{"compound": "Ga₂CO", "space_group": "P3m1, #156", "method": "PBEsol", "cell volume [Å³]": 49.31, "number of atoms in the cell": 4}
{"compound": "InGaNAs", "space_group": "P3m1", "method": "PBE", "cell volume [Å³]": 78.59, "number of atoms in the cell": 4}
{"compound": "BaSe₂Te", "space_group": "P4̄2₁m, #113", "method": "MACE-MPA-0 (machine-learned potential)", "cell volume (Z = 2) [Å³]": 252.7}
{"compound": "TaVI₆", "space_group": "R3, #146", "method": "r2SCAN", "cell volume (hexagonal axes) [Å³]": 938.2, "number of formula units Z": 3}
{"compound": "Ga₃PAsSb", "space_group": "P3m1, #156", "method": "PBEsol", "cell volume (6 atoms) [Å³]": 142.2}
{"compound": "InV₃O₉", "space_group": "C2/m, #12", "method": "r2SCAN+rVV10", "cell volume (Z = 4) [Å³]": 609.4, "volume per atom [Å³]": 11.72}
{"compound": "CrPd2Au6", "space_group": "C2/m", "method": "r2SCAN", "cell volume (18 atoms) [Å³]": 299.7}
{"compound": "FeGaO₃", "space_group": "P6₃/mmc, #194", "method": "r2SCAN", "cell volume (10 atoms) [Å³]": 104.7}
{"compound": "SiB2O5", "space_group": "C2", "method": "HSE06", "cell volume (Z = 2) [Å³]": 234.1}
{"compound": "Ca₂Ir₂In", "space_group": "C2/c, #15", "method": "r2SCAN", "cell volume [Å³]": 448.0, "number of formula units Z": 4}
{"compound": "Pd2Si", "space_group": "Fm-3m", "method": "PBEsol", "cell volume [Å³]": 181.1, "number of atoms in the cell": 12}
{"compound": "FeZnGeO4", "space_group": "Pnma", "method": "PBE+U", "cell volume (28 atoms) [Å³]": 332.9, "volume per atom [Å³]": 11.89}
{"compound": "fcc Pt", "method": "PBEsol", "cell volume (4 atoms) [Å³]": 59.90}
{"compound": "BaPtAs₂", "space_group": "Cmcm, #63", "method": "r2SCAN", "cell volume (Z = 4) [Å³]": 376.2}
{"compound": "Rb₃AgO₂", "space_group": "Ibam, #72", "method": "PBEsol", "cell volume [Å³]": 561.8, "number of atoms in the cell": 24}
{"compound": "PdSiS3", "space_group": "C2/m", "method": "LDA", "cell volume [Å³]": 381.8, "number of atoms in the cell": 20}
{"compound": "T2-phase Ta₅GeB₂", "method": "r2SCAN", "cell volume (32 atoms) [Å³]": 453.4, "volume per atom [Å³]": 14.17}
{"compound": "FrAg2CuTe2", "space_group": "C2/m", "method": "PBEsol", "cell volume [Å³]": 440.7, "number of atoms in the cell": 12}
{"compound": "NaNCO", "space_group": "R3m, #160", "method": "LDA", "cell volume (hexagonal axes) [Å³]": 155.1, "number of formula units Z": 3}
{"compound": "NbWS₄", "space_group": "P6̄m2, #187", "method": "GFN1-xTB (tight binding)", "cell volume (Z = 1) [Å³]": 100.7}
{"compound": "VMoSi2Ge2", "space_group": "Aem2", "method": "BEEF-vdW", "cell volume [Å³]": 339.3, "number of formula units Z": 4}
{"compound": "Hg2OS", "space_group": "Cm", "method": "r2SCAN", "cell volume (Z = 4) [Å³]": 330.1}
{"compound": "VO", "space_group": "R3m", "method": "r2SCAN+U", "cell volume (hexagonal axes, 60 atoms) [Å³]": 610.8}
{"compound": "cubic perovskite BaFeO₃", "method": "r2SCAN+U+rVV10", "cell volume (5 atoms) [Å³]": 61.45}
{"compound": "SrMg₂As₂", "space_group": "P3̄m1, #164", "method": "SOGGA", "cell volume (5 atoms) [Å³]": 122.2}
{"compound": "FeCo₂", "space_group": "I4/mmm, #139", "method": "r2SCAN", "cell volume [Å³]": 67.50, "number of atoms in the cell": 6}
{"compound": "FeBr₃", "space_group": "R3̄, #148", "method": "rVV10", "cell volume (hexagonal axes) [Å³]": 649.3, "number of formula units Z": 6}
{"compound": "Sr₃CaS₄", "space_group": "Cmmm, #65", "method": "PET-OMat-S (machine-learned potential)", "cell volume [Å³]": 428.1, "number of formula units Z": 2}
{"compound": "Sn₂VO₄F", "space_group": "P2/m, #10", "method": "r2SCAN+rVV10", "cell volume [Å³]": 423.7, "number of atoms in the cell": 32}
{"compound": "Ag2CuNiAu4Sn4", "space_group": "C2/m", "method": "PBE", "cell volume [Å³]": 474.9, "number of formula units Z": 2}
{"compound": "Pb₃HfTi₂O₉", "space_group": "P4/mmm, #123", "method": "SevenNet-l3i5 (machine-learned potential)", "cell volume (15 atoms) [Å³]": 197.9}
{"compound": "SrY₂Al₂O₇", "space_group": "I4/mmm, #139", "method": "r2SCAN+rVV10", "cell volume [Å³]": 264.0, "number of formula units Z": 2, "volume per atom [Å³]": 11.00}